Computed values

When electrons as charge carriers in double perovskite LiSr2ReO6 (I4/m) is calculated with HSE06 with spin–orbit coupling, the peak relaxation-time-normalized power factor at 300 K is 14 ×10¹⁰ W/(m K² s), the peak relaxation-time-normalized power factor at 600 K is 34 ×10¹⁰ W/(m K² s) and the peak relaxation-time-normalized power factor at 900 K is 44 ×10¹⁰ W/(m K² s).
When electrons as charge carriers in NaSrAs (P-62m) is calculated with HSE06 with spin–orbit coupling, the peak thermoelectric power factor per relaxation time at 300 K for a thermopower magnitude of 100 μV/K or more is 1.5 ×10¹⁰ W/(m K² s), the peak thermoelectric power factor per relaxation time at 600 K for a thermopower magnitude of 100 μV/K or more is 3.9 ×10¹⁰ W/(m K² s) and the peak thermoelectric power factor per relaxation time at 900 K for a thermopower magnitude of 100 μV/K or more is 12 ×10¹⁰ W/(m K² s).
We ran HSE06 with spin–orbit coupling on electrons as charge carriers in vimsite (calcium metaborate dihydrate) and found that its peak relaxation-time-normalized power factor at 300 K is 3.1 ×10¹⁰ W/(m K² s), its peak relaxation-time-normalized power factor at 600 K is 8.5 ×10¹⁰ W/(m K² s) and its peak relaxation-time-normalized power factor at 900 K is 15 ×10¹⁰ W/(m K² s).
When valence-band holes in LaTiTaO6 (C2) is calculated with r2SCAN with spin–orbit coupling, the peak relaxation-time-normalized power factor at 300 K is 8.9 ×10¹⁰ W/(m K² s), the peak relaxation-time-normalized power factor at 600 K is 16 ×10¹⁰ W/(m K² s) and the peak relaxation-time-normalized power factor at 900 K is 18 ×10¹⁰ W/(m K² s).
When valence-band holes in BaCaMgAsP (Cmc21) is calculated with HSE06 with spin–orbit coupling, the peak relaxation-time-normalized power factor at 300 K is 4.6 ×10¹⁰ W/(m K² s), the peak relaxation-time-normalized power factor at 600 K is 13 ×10¹⁰ W/(m K² s) and the peak relaxation-time-normalized power factor at 900 K is 21 ×10¹⁰ W/(m K² s).
We ran HSE06 with spin–orbit coupling on electrons in SeS (C2) and found that its peak thermoelectric power factor per relaxation time at 300 K for a thermopower magnitude of 100 μV/K or more is 13 ×10¹⁰ W/(m K² s).
When electrons as charge carriers in CaMgS2 (R-3m) is calculated with r2SCAN with spin–orbit coupling, the peak relaxation-time-normalized power factor at 300 K is 11 ×10¹⁰ W/(m K² s), the peak relaxation-time-normalized power factor at 600 K is 30 ×10¹⁰ W/(m K² s) and the peak relaxation-time-normalized power factor at 900 K is 53 ×10¹⁰ W/(m K² s).
We ran r2SCAN with spin–orbit coupling on valence-band holes in zinc telluride (F-43m) and found that its peak relaxation-time-normalized power factor at 300 K is 5.6 ×10¹⁰ W/(m K² s), its peak relaxation-time-normalized power factor at 600 K is 16 ×10¹⁰ W/(m K² s) and its peak relaxation-time-normalized power factor at 900 K is 32 ×10¹⁰ W/(m K² s).
When electrons as charge carriers in NaSmTe2 (R-3m) is calculated with r2SCAN with spin–orbit coupling (remark: The undoped crystal's own electrons and holes change the coefficient by 10 μV/K or more up to 10¹⁸ per cm³ at 900 K, and the second set's often at heavier doping and lower temperature too. Those values hang on the gap, and on giving electrons and holes the same relaxation time. r2SCAN usually makes a gap too narrow. In the DFT code and without spin-orbit coupling, HSE06 gives these bands a gap of 1.72 eV), the peak relaxation-time-normalized power factor at 300 K is 12 ×10¹⁰ W/(m K² s), the peak relaxation-time-normalized power factor at 600 K is 33 ×10¹⁰ W/(m K² s) and the peak relaxation-time-normalized power factor at 900 K is 59 ×10¹⁰ W/(m K² s).
We ran HSE06 with spin–orbit coupling on electrons as charge carriers in Y3BiO7 (Cmcm) and found that its peak relaxation-time-normalized power factor at 300 K is 3.2 ×10¹⁰ W/(m K² s), its peak relaxation-time-normalized power factor at 600 K is 8.4 ×10¹⁰ W/(m K² s) and its peak relaxation-time-normalized power factor at 900 K is 14 ×10¹⁰ W/(m K² s).
We ran r2SCAN with spin–orbit coupling on valence-band holes in silver hexacyanocobaltate (P-31m) and found that its peak relaxation-time-normalized power factor at 300 K is 8.9 ×10¹⁰ W/(m K² s), its peak relaxation-time-normalized power factor at 600 K is 16 ×10¹⁰ W/(m K² s) and its peak relaxation-time-normalized power factor at 900 K is 19 ×10¹⁰ W/(m K² s).
When valence-band holes in Sr6YAl(BO3)6 (R-3) is calculated with r2SCAN with spin–orbit coupling (remark: The holes are so heavy that they may hop rather than move in bands, which the calculation assumes), the peak relaxation-time-normalized power factor at 300 K is 4.7 ×10¹⁰ W/(m K² s), the peak relaxation-time-normalized power factor at 600 K is 5.0 ×10¹⁰ W/(m K² s) and the peak relaxation-time-normalized power factor at 900 K is 4.8 ×10¹⁰ W/(m K² s).
We ran r2SCAN with spin–orbit coupling on electrons in InS (R-3m) and found that its peak relaxation-time-normalized power factor at 300 K is 1.7 ×10¹⁰ W/(m K² s), its peak relaxation-time-normalized power factor at 600 K is 5.2 ×10¹⁰ W/(m K² s) and its peak relaxation-time-normalized power factor at 900 K is 16 ×10¹⁰ W/(m K² s).
When electrons in IrSb2 (P21/c) is calculated with r2SCAN with spin–orbit coupling (remark: The undoped crystal's own electrons and holes change the coefficient by 10 μV/K or more up to 10¹⁸ per cm³ at 600 K and up to 10²⁰ at 900 K, and the second set's often at heavier doping and lower temperature too. Those values, of which some even have their sign reversed, hang on the gap, and on giving electrons and holes the same relaxation time. HSE06 gives these bands a gap of 0.81 eV), the peak relaxation-time-normalized power factor at 300 K is 25 ×10¹⁰ W/(m K² s), the peak relaxation-time-normalized power factor at 600 K is 56 ×10¹⁰ W/(m K² s) and the peak relaxation-time-normalized power factor at 900 K is 78 ×10¹⁰ W/(m K² s).
We ran r2SCAN with spin–orbit coupling on electrons as charge carriers in Zn2InTaN4 (Pmn21) and found that its peak relaxation-time-normalized power factor at 300 K is 3.1 ×10¹⁰ W/(m K² s), its peak relaxation-time-normalized power factor at 600 K is 8.8 ×10¹⁰ W/(m K² s) and its peak relaxation-time-normalized power factor at 900 K is 16 ×10¹⁰ W/(m K² s).
When electrons as charge carriers in Ba2Ag2AsP (P-6m2) is calculated with r2SCAN with spin–orbit coupling (remark: The undoped crystal's own electrons and holes change the coefficient by 10 μV/K or more up to 10¹⁹ per cm³ at 600 K and up to 10¹⁹ at 900 K, and the second set's often at heavier doping and lower temperature too. Those values, of which some even have their sign reversed, hang on the gap, and on giving electrons and holes the same relaxation time. r2SCAN usually makes a gap too narrow. HSE06 gives these bands a gap of 0.74 eV), the peak relaxation-time-normalized power factor at 300 K is 21 ×10¹⁰ W/(m K² s), the peak relaxation-time-normalized power factor at 600 K is 60 ×10¹⁰ W/(m K² s) and the peak relaxation-time-normalized power factor at 900 K is 97 ×10¹⁰ W/(m K² s).
When electrons in BiScS3 (P21/m) is calculated with HSE06 with spin–orbit coupling, the peak relaxation-time-normalized power factor at 300 K is 8.1 ×10¹⁰ W/(m K² s), the peak relaxation-time-normalized power factor at 600 K is 16 ×10¹⁰ W/(m K² s) and the peak relaxation-time-normalized power factor at 900 K is 20 ×10¹⁰ W/(m K² s).
When valence-band holes in SrNiTeO6 (P312) is calculated with r2SCAN+U with spin–orbit coupling (remark: The holes are so heavy that they may hop rather than move in bands, which the calculation assumes), the peak relaxation-time-normalized power factor at 300 K is 12 ×10¹⁰ W/(m K² s), the peak relaxation-time-normalized power factor at 600 K is 17 ×10¹⁰ W/(m K² s) and the peak relaxation-time-normalized power factor at 900 K is 17 ×10¹⁰ W/(m K² s).
When valence-band holes in LaYO2(O2) (Cm) is calculated with HSE06 with spin–orbit coupling, the peak relaxation-time-normalized power factor at 300 K is 24 ×10¹⁰ W/(m K² s), the peak relaxation-time-normalized power factor at 600 K is 37 ×10¹⁰ W/(m K² s) and the peak relaxation-time-normalized power factor at 900 K is 41 ×10¹⁰ W/(m K² s).
We ran HSE06 with spin–orbit coupling on electrons as charge carriers in Mg3NF3 (Pm-3m) and found that its peak relaxation-time-normalized power factor at 300 K is 2.6 ×10¹⁰ W/(m K² s), its peak relaxation-time-normalized power factor at 600 K is 7.4 ×10¹⁰ W/(m K² s) and its peak relaxation-time-normalized power factor at 900 K is 13 ×10¹⁰ W/(m K² s).
When electrons as charge carriers in Mg2SnGeN4 (Pmn21) is calculated with HSE06 with spin–orbit coupling, the peak relaxation-time-normalized power factor at 300 K is 1.9 ×10¹⁰ W/(m K² s), the peak relaxation-time-normalized power factor at 600 K is 5.3 ×10¹⁰ W/(m K² s) and the peak relaxation-time-normalized power factor at 900 K is 9.5 ×10¹⁰ W/(m K² s).
We ran r2SCAN with spin–orbit coupling on holes in K2ThF6 (P-62m) (remark: The holes are so heavy that they may hop rather than move in bands, which the calculation assumes) and found that its peak relaxation-time-normalized power factor at 300 K is 11 ×10¹⁰ W/(m K² s), its peak relaxation-time-normalized power factor at 600 K is 13 ×10¹⁰ W/(m K² s) and its peak relaxation-time-normalized power factor at 900 K is 13 ×10¹⁰ W/(m K² s).
When valence-band holes in Li2Sn(OH)6·2H2O (P21/c) is calculated with r2SCAN with spin–orbit coupling (remark: The holes are so heavy that they may hop rather than move in bands, which the calculation assumes), the peak relaxation-time-normalized power factor at 300 K is 6.7 ×10¹⁰ W/(m K² s), the peak relaxation-time-normalized power factor at 600 K is 7.1 ×10¹⁰ W/(m K² s) and the peak relaxation-time-normalized power factor at 900 K is 7.8 ×10¹⁰ W/(m K² s).
When valence-band holes in CuInSeS (I212121) is calculated with r2SCAN with spin–orbit coupling (remark: The undoped crystal's own electrons and holes change the coefficient by 10 μV/K or more up to 10¹⁸ per cm³ at 300 K, up to 10¹⁹ at 600 K and up to 10²⁰ at 900 K, and the second set's often at heavier doping and lower temperature too. Those values, of which some even have their sign reversed, hang on the gap, and on giving electrons and holes the same relaxation time. r2SCAN usually makes a gap too narrow. HSE06 gives these bands a gap of 0.97 eV), the peak relaxation-time-normalized power factor at 300 K is 16 ×10¹⁰ W/(m K² s), the peak relaxation-time-normalized power factor at 600 K is 42 ×10¹⁰ W/(m K² s) and the peak relaxation-time-normalized power factor at 900 K is 61 ×10¹⁰ W/(m K² s).